We ran r2SCAN+rVV10 on Pb₂(BO₃)(IO₃) [No. 143] and found that its net magnetization is 0.00 μB per atom. We ran r2SCAN meta-GGA on lithium calcium rhodium hydride (LiCa₂RhH₆) [No. 225] and found that its net magnetization is 0.00 μB per atom. We ran r2SCAN meta-GGA on FeNi3Al2 [P-3m1] and found that its net magnetization is 0.00 μB per atom. We ran HSE06 hybrid DFT on antiperovskite Ca3SnO [Pm-3m] and found that its net magnetization is 0.00 μB per atom. We ran HSE06 hybrid DFT on K2Cu2GeS4 [I222] and found that its net magnetization is 0.00 μB per atom. When MgAl2H8 [C2/m] is calculated with r2SCAN+rVV10, the net magnetization is 0.00 μB per atom. We ran r2SCAN meta-GGA on intermetallic Ba₂Bi [No. 166] and found that its net magnetization is 0.31 μB per atom. When lead platinum selenide (PbPt₂Se₃) [No. 92] is calculated with r2SCAN meta-GGA, the net magnetization is 0.00 μB per atom. We ran r2SCAN+rVV10 on vanadium(III) oxyfluoride (VOF) [No. 8] and found that its net magnetization is 0.67 μB per atom. We ran DFT (PBEsol) on intermetallic Li₅Ba [No. 191] and found that its net magnetization is 0.00 μB per atom. We ran r2SCAN meta-GGA on lead zinc molybdenum oxide (Pb₂ZnMoO₆) [No. 160] and found that its net magnetization is 0.00 μB per atom. When CaY2H4O2 [C2/m] is calculated with r2SCAN meta-GGA, the net magnetization is 0.00 μB per atom.